Computed values

Ba4MnO12Pa3 (Im-3m) / r2SCAN meta-GGA / density of electronic states at εF: 0.65 per eV per atom
Ga4Pt3Sr (P4/mmm) / r2SCAN meta-GGA / density of electronic states at εF: 0.41 per eV per atom
CoHf4Pt (I422) / r2SCAN meta-GGA / density of electronic states at εF: 0.75 per eV per atom
AgHgSr2 (Amm2) / r2SCAN meta-GGA / density of electronic states at εF: 0.65 per eV per atom
Co2Na5S5 (I4mm) / r2SCAN meta-GGA / density of electronic states at εF: 0.19 per eV per atom
AuHf4In (P4/mmm) / r2SCAN meta-GGA / density of electronic states at εF: 0.55 per eV per atom
Er5Sb3 (P6_3/mcm) / r2SCAN+rVV10 / density of electronic states at εF: 0.67 per eV per atom
Ag2Au7Zn2 (P-1) / r2SCAN meta-GGA / density of electronic states at εF: 0.26 per eV per atom
YNb2Co2 (I4/mmm) / r2SCAN meta-GGA / density of electronic states at εF: 0.66 per eV per atom
As2O8VYb (C2/m) / r2SCAN+U / density of electronic states at εF: 0.55 per eV per atom
ZnGa5Al (P4/mmm) / r2SCAN meta-GGA / density of electronic states at εF: 0.35 per eV per atom
PdCu6 (R-3m) / r2SCAN meta-GGA / density of electronic states at εF: 0.29 per eV per atom
TiRh3Al2 (P4/mmm) / r2SCAN meta-GGA / density of electronic states at εF: 0.64 per eV per atom
GePdTi6 (Pm-3) / r2SCAN meta-GGA / density of electronic states at εF: 1.07 per eV per atom
YTi3 (P63/mmc) / r2SCAN meta-GGA / density of electronic states at εF: 0.90 per eV per atom
Ta5W4 (I4/mmm) / r2SCAN meta-GGA / density of electronic states at εF: 0.78 per eV per atom
Al3Au4Ca2In (P-4m2) / r2SCAN meta-GGA / density of electronic states at εF: 0.38 per eV per atom
As2CoCr (Pmn2_1) / r2SCAN meta-GGA / density of electronic states at εF: 0.39 per eV per atom
Hf4N3 (C2/m) / r2SCAN meta-GGA / density of electronic states at εF: 0.38 per eV per atom
Cu3Sb4Sr2Zn (P-4m2) / r2SCAN meta-GGA / density of electronic states at εF: 0.15 per eV per atom
Te4VZr (C2/m) / r2SCAN+rVV10 / density of electronic states at εF: 0.41 per eV per atom
CrMn3Sc2 (P6_3/mmc) / r2SCAN meta-GGA / density of electronic states at εF: 0.92 per eV per atom
ordered NiSe0.75S0.25 (Pmn2_1) / r2SCAN meta-GGA / density of electronic states at εF: 0.68 per eV per atom
Ni4Sr3Zn2 (C2/m) / r2SCAN meta-GGA / density of electronic states at εF: 0.51 per eV per atom
La2PdP2 (P63/mmc) / r2SCAN meta-GGA / density of electronic states at εF: 0.22 per eV per atom
HfVCr (Imma) / r2SCAN meta-GGA / density of electronic states at εF: 1.44 per eV per atom
B2EuRh3 (P6/mmm) / r2SCAN meta-GGA / density of electronic states at εF: 0.42 per eV per atom
CuSb2Ti6 (P-62m) / r2SCAN meta-GGA / density of electronic states at εF: 0.75 per eV per atom
FeGa2Pd4Sc (P4/mmm) / r2SCAN meta-GGA / density of electronic states at εF: 0.52 per eV per atom
Fe3Ni12Rh (P4/mmm) / r2SCAN meta-GGA / density of electronic states at εF: 0.81 per eV per atom
Ba2Cu4GaGe3 (P-4m2) / r2SCAN meta-GGA / density of electronic states at εF: 0.48 per eV per atom
Ca2GaRh3 (R-3m) / r2SCAN meta-GGA / density of electronic states at εF: 0.41 per eV per atom